SrB2Cl8 [C2/c, #15] was studied in r2SCAN+rVV10, where its shortest B–Cl distance equals 1.79 Å and its shortest Sr–Cl distance equals 2.93 Å. Within r²SCAN, MoAlInO6 [P42nm, #102] is found to have a 4d orbital population per Mo atom (occupied states) of 3.3, a VBM-referenced center of mass of the occupied Mo 4d partial DOS of -4.81 eV, a 2p orbital population per O atom (occupied states) of 4.9 and a VBM-referenced center of mass of the occupied O 2p partial DOS of -2.92 eV. Within r²SCAN, In14AgMg [P4/mmm, #123] is found to have a real part of the dielectric constant at a wavelength of 633 nm of -42 and an absorptive part ε2 of the complex permittivity for 633 nm light of 15. pseudowollastonite-type strontium metasilicate (+1.6% biaxial strain in the (100) plane) was studied in PET-OMAD-S (machine-learned potential) (remark: without LO-TO splitting), where its maximum zone-center phonon frequency (no LO-TO splitting) equals 1096 1/cm. Within r²SCAN, CuSe [P63mc] is found to have an unscreened plasma frequency of 4.96 eV, a √⟨v_F²⟩ of 5.10 ×10⁵ m/s, a ρ·λ of 10.4 ×10⁻¹⁶ Ω m², a smallest principal plasma frequency of 4.76 eV, a largest principal plasma frequency of 5.05 eV and a ρλ along the most favorable axis of 9.83 ×10⁻¹⁶ Ω m². Within r²SCAN, the (110) face of Mn2Te3O8 [C2/c, #15] is found to have a surface energy σ of 0.4 J/m2. Within r²SCAN, Ba7NbB6O18 [R-3, #148] is found to have a ⟨V_Bader⟩(Ba) of 24.2 Å^3, a ⟨V_Bader⟩(Nb) of 10.8 Å^3, a ⟨V_Bader⟩(B) of 1.7 Å^3 and a ⟨V_Bader⟩(O) of 16.0 Å^3. Sr2Pt2Ga [Immm] was studied in r²SCAN, where its spectral width of the indefinite-permittivity range equals 0.00 eV and its mean interband ε″ (800–2500 nm) equals 29. Within r2SCAN+rVV10, Sn-119 Mossbauer data on SnCa3I8 [R-3m, #166] is found to have a chemical isomer shift of tin relative to SnO2 or CaSnO3 of 4.06 mm/s, a Mössbauer quadrupole splitting of tin of -0.05 mm/s, a principal EFG component Vzz at the Sn site of 0.65 ×10²¹ V/m² and a Sn quadrupolar asymmetry parameter ηQ of 0.00. Within r²SCAN, Ir3Rh2La2B4 [Fmmm, #69] is found to have a density of states at the Fermi level of 0.33 per eV per atom. Within r²SCAN, Ti8PtAu3 [P4/mmm] is found to have a ⟨V_Bader⟩(Ti) of 12.9 Å^3, a ⟨V_Bader⟩(Pt) of 22.8 Å^3 and a ⟨V_Bader⟩(Au) of 23.6 Å^3. The (102) face of Co2ScLaC2 [P-4m2, #115] (no spin) was studied in PBEsol, where its surface energy σ equals 1.6 J/m2. ScLi3As2 [P-3m1, #164] was studied in G0W0 from r2SCAN (remark: a lower bound), where its τh at 2 eV (G₀W₀) equals 32.9 fs and its G0W0 hole inelastic mean free path at 2 eV equals 14.8 nm. GeSeS [P21/c, #14] was studied in r2SCAN+rVV10, where its elastic stiffness C11 equals 27.9 GPa, its elastic stiffness C12 equals 8.4 GPa, its elastic stiffness C13 equals 2.7 GPa, its elastic stiffness C22 equals 24.1 GPa, its elastic stiffness C23 equals 17.1 GPa and its elastic stiffness C33 equals 63.4 GPa. Within r²SCAN, Mg5Ca3Si8O24 [P1, #1] is found to have a convex hull distance ΔE_hull of 9 meV/atom, a cohesive energy (E_coh) of 6.16 eV per atom and a volumetric mass density of 3.24 g/cc. tetragonal Ir3Si(001) on a cubic HfN(100) substrate was studied in r2SCAN+rVV10, where its work per unit area to separate the interface into two free surfaces equals 4.33 J/m2, its minimum distance across the interface d_min equals 2.68 Å and its work function difference (film minus the substrate) equals 3.25 eV.